Simulation summary

| crystal | space group | functional | effective electron mass in the b direction [m0] | m_e* at 9° from [101] [m0] | m_e* at 9° from [101̄] [m0] |
|---|---|---|---|---|---|
| Cs₄HBr₂Cl | P2/m, no. 10 | r²SCAN+rVV10 | 0.62 | 0.71 | 1.0 |